PBEsol on HSE06 bands + SOC run on wurtzite BeO in P6_3mc, free holes (remark: Along at least one direction, the mobility isn't converged; The power factor isn't converged with the carriers' mesh of wavevectors) finished: effective density of states N_eff at 300 K = 7.7 ×10¹⁹ per cm³, calculated Seebeck coefficient S at 300 K and 1 × 10¹⁸ cm⁻³ = 560 μV K⁻¹, calculated maximum power factor S²σ at T = 300 K = 43 μW/(cm K²), optical permittivity ε_opt = 2.90, static relative permittivity = 6.9, ħω_max = 137 meV